Computed values

formula & symmetry & method & remark & result \\
\hline
MgSiN2 & P3m1 & PBEsol & - & volume of the unit cell 43.47 Å³; number of formula units Z 1 \\
Ag2In3Sn intermetallic & C2/m, monoclinic & rSCAN & - & volume of the unit cell 273.3 Å³; number of formula units Z 2 \\
Cs4CrSe2S2 & C2 & PET-OMat-S (machine-learned potential) & - & volume of the unit cell (Z = 2) 726.3 Å³; volume per atom 40.35 Å³ \\
strontium iron nitride (Sr3FeN3) & P6_3/m, hexagonal & r2SCAN & - & volume of the unit cell (Z = 2) 265.2 Å³ \\
Pd2SeSCl2 & Cm, monoclinic & r2SCAN+rVV10 & - & volume of the unit cell (12 atoms) 260.4 Å³ \\
indium scandium oxide (InScO2) & R-3m, rhombohedral & LDA & - & volume of the unit cell (hexagonal axes, Z = 3) 178.8 Å³ \\
ZrTi2S2Se4 & C2, monoclinic & r2SCAN+rVV10 & - & volume of the unit cell 404.4 Å³; number of formula units Z 2; volume per atom 22.47 Å³ \\
face-centered cubic argon & - & r2SCAN+D3(BJ) & doubtful: two programs disagree under rVV10 & volume of the unit cell 148.6 Å³; number of atoms in the cell 4 \\
Si5GeSn4 & R3m, rhombohedral & HSE06 & - & volume of the unit cell (hexagonal axes) 777.0 Å³; number of formula units Z 3 \\
LaYPtZn & Amm2 & optPBE-vdW & - & volume of the unit cell 198.9 Å³; number of formula units Z 2; volume per atom 24.87 Å³ \\
barium gadolinium indium selenide (Ba2GdInSe5) & Cmc2_1, orthorhombic & PBE & - & volume of the unit cell (Z = 4) 1115 Å³; volume per atom 30.97 Å³ \\
La3AuZn2 intermetallic & P4/mmm, tetragonal & r2SCAN & - & volume of the unit cell (6 atoms) 159.2 Å³ \\
NaBaHfNbO6 & F-43m & MACE-MPA-0 (machine-learned potential) & - & volume of the unit cell 557.6 Å³; number of atoms in the cell 40 \\
Pb2SnSTe2 & I4/mmm, tetragonal & PBEsol & - & volume of the unit cell 365.8 Å³; number of atoms in the cell 12 \\
Sc4As3S & Cmmm & HSE06 & - & volume of the unit cell (16 atoms) 315.2 Å³; volume per atom 19.70 Å³ \\
In4GaAs3P2 & Imm2, orthorhombic & r2SCAN & - & volume of the unit cell 425.9 Å³; number of formula units Z 2 \\